DFT results

Crystal & Symmetry & Case & Method & Remark & Result \\
\hline
hexagonal ZrZnAl & P6$_{3}$/mmc, #194 & - & r²SCAN & - & absolute value of eQV_zz/h at the zinc nucleus 8.69 MHz; highest pure quadrupole resonance frequency of zinc 2.61 MHz; electric field gradient V$_{zz}$ at Al 2.12 ×10²¹ V/m²; quadrupole asymmetry parameter for aluminum 0.00; absolute value of eQV_zz/h at the aluminum nucleus 7.51 MHz; highest pure quadrupole resonance frequency of aluminum 2.25 MHz \\
Nb4AuC2Sb & P-6m2 & - & r²SCAN & - & Fermi-level density of states g(E$_{F}$) in the presence of SOC 0.36 per eV per atom \\
Ga replacing Si at the interface between Si(001) and SiO$_{2}$, dimer interface model & - & 1.69×10¹⁴ per cm² & r²SCAN & a nearly equal site gives another shift; energies inside the insulator are largely the cost of charging the slab; an idealized interface; this method failed its lab check & site energy w.r.t. the main interface site (substitutional, bulk-like Si) 0.05 eV; substitutional dopant energy in the sixth silicon atomic layer from the interface, referenced to the primary interface site 0.04 eV; energy at the substitutional site in the third Si atomic layer relative to the main interface site 0.00 eV; substitutional impurity energy in the second atomic plane of silicon, referenced to the principal interface site 0.03 eV; relative energy when substituting for Si in the first Si atomic layer (main interface site = 0) 0.46 eV; dopant energy on the Si sublattice deep inside SiO$_{2}$, relative to the primary interface site 4.63 eV \\
(1 1 2)-oriented tetragonal UNiRu$_{2}$ surface & P4/mmm, #123 & - & RPA, on RPBE's structures & - & hydrogen adsorption energy in the random phase approximation -0.23 eV \\
R$\bar{3}$m RbPrSe$_{2}$(0001) covered by Pm$\bar{3}$n Nb$_{3}$Te(111) & - & - & r2SCAN+rVV10 & - & smallest cross-interface atomic separation 3.52 Å; interfacial dipole shift 1.63 eV \\
L12 Pt$_{3}$Ag & - & - & N12-SX & doubtful & density of states N(E) averaged over approximately E$_{F}$ ± 0.2 eV 0.515 states/eV per atom \\
tetragonal Pb$_{5}$SSe$_{3}$Te & I4mm, #107 & -0.75% uniaxial strain along [001] & HSE & - & mean atomic volume 30.1 Å3/atom \\
P4$_{2}$/mnm Bi$_{2}$MgO$_{6}$(101) covered by P4/nmm InBi(102), coincidence cell 2 & - & - & r2SCAN+rVV10 & this method failed a lab check: work of separation & work of interfacial separation 2.36 J m-2 \\
hexagonal Ti$_{6}$NiS$_{2}$ & P$\bar{6}$2m, #189 & - & r²SCAN & - & formation energy -0.87 eV/atom \\
monoclinic NaNpO$_{3}$ & Cc, #9 & - & r²SCAN & - & effective hole mass 21° away from the [101] direction 3.3 m_0; effective hole mass 12° away from the [10$\bar{1}$] direction 13 m_0; hole effective mass along [010] 16 m_0 \\
BaAgB9O15 & R3c & at 300 K & r²SCAN & - & median speed of the phonons responsible for heat conduction along the hardest heat-flow direction 1.6 km s⁻¹ \\
SrCa4(PO4)3F & P63 & - & r²SCAN & - & ρ 3.43 g/cm^3; signed distance to the hull of all other phases (positive above) 4 meV atom⁻¹; cohesive energy E$_{c}$ 5.89 eV/atom \\